Hf3Mo2Zn in Cmmm | r2SCAN meta-GGA | volume per atom 18 Å³/atom
BaCuAs2O7 in P2_1/c, monoclinic | r2SCAN and HSE06 | strongest IR peak position 804 cm⁻¹ | maximum IR mode intensity 539 km/mol | total integrated IR intensity 5867 km/mol | max. polar LO freq. 928 cm⁻¹
ordered YSb0.2As0.8 in Immm, orthorhombic, using the Sc5SbAs4 cell parameters | SCAN | calculated bandgap 0.0 eV
intermetallic TaCo2Al5 in I4/mmm, tetragonal | the RPA on formation and cohesion (on r2SCAN's orbitals) (remark: from ferromagnetic hcp Co) | formation energy E_f at the RPA level -0.42 eV/atom
BaMgB2O5 in P2_1/c, monoclinic | r2SCAN meta-GGA | average self-force constant of Ba 116 N/m | average self-force constant of Mg 180 N/m | average self-force constant of B 631 N/m | average self-force constant of O 346 N/m
Si2N2O in Cmc2_1, orthorhombic, F on the O site neighboring P on the Si site (F_{O}–P_{Si}) | PBE0 (remark: some electrons of F_O–P_Si(-4) may be the host's own; F_O–P_Si(-4) may not be converged; some electrons of P_Si(-3) may be the host's own) | pairing energy (F_{O}[−] + P_{Si}[3−] → (F_{O}-P_{Si})[4−], > 0 is attractive) 1.11 eV
intermetallic LaIrGa2 in Cmcm, orthorhombic | BEEF-vdW | formation energy per atom -0.7 eV/atom
K3ScF6 in Ia-3, (100) surface | r2SCAN meta-GGA | γ_surf 0.4 J m-2
Ba3MgGa2 in P21/c | r2SCAN meta-GGA | Ba 5d PDOS at E_F (states/eV/Ba atom) 0.60 | Ga 4s PDOS at E_F (states/eV/Ga atom) 0.019 | Ga 4p PDOS at E_F (states/eV/Ga atom) 0.70
intermetallic DyCu4Hg in F-43m, cubic | r2SCAN meta-GGA | formation energy per atom -0.3 eV/atom
intermetallic HfIr2Pd in P4/mmm, tetragonal | r2SCAN meta-GGA | λ at the reflectance dip 540 nm | reflectivity at the bottom of the spectral dip 46 %
TaTeO5 in P1, triclinic | r2SCAN shifted to the HSE06 gap | refractive index n (λ → ∞) 2.19 | high-frequency relative permittivity 4.81 | index of refraction n for 589 nm light 2.27 | long-wavelength refractive-index anisotropy 0.188 | optical anisotropy Δn (589 nm) 0.226 | ν_d 20
Mg5MnSe6 (magnesium manganese selenide) in C2/m, monoclinic | r2SCAN meta-GGA | principal component of the electric field gradient at the manganese site -0.018 ×10²¹ V/m² | electric field gradient asymmetry η at the manganese nucleus 0.33 | magnitude of C_Q(Mn) 0.147 MHz | highest nuclear quadrupole resonance frequency of manganese 0.043 MHz
La2OBr3 in C2/m, monoclinic | r2SCAN+rVV10 | average Bader volume of La 22.1 Å3 | average Bader volume of O 14.7 Å3 | average Bader volume of Br 35.9 Å3
Au3Cu in P63/mmc | r2SCAN+rVV10 | formation energy per atom 0.0 eV/atom; vs experimental value: Au3Cu (phase not stated): formation enthalpy = -16.1 kJ/mol (298 K)
ZnSnO3 glass, Mg on the Zn site (Mg_{Zn}), arithmetic mean over sites | HSE06 hybrid DFT (remark: this method missed its lab check; a learned potential made the glass; only 3 of 6 sites gave a value) | vertical charge transition level above the VBM, charge +1 to 0 2.05 eV | vertical defect level below E_c, charge state +1 to 0 0.50 eV